Simulation summary

At the LDA level, ordered GaP₀.₅As₀.₅ in Cm, No. 8 (+3% (010) biaxial strain, out-of-plane dimension fixed) shows an energy relative to the unstrained structure of 22.12 meV atom⁻¹ and a mean in-plane stress (negative in compression) of 5.263 GPa.
At the r2SCAN+rVV10 level, In₂Se₂S in C2/m, No. 12 shows a sulfur electric field gradient (Vzz) of 5.83 ×10²¹ V/m², a S-site field-gradient asymmetry parameter of 0.61, an abs(CQ) for S of 9.78 MHz and a highest zero-field quadrupole resonance frequency of the S nuclei of 5.18 MHz.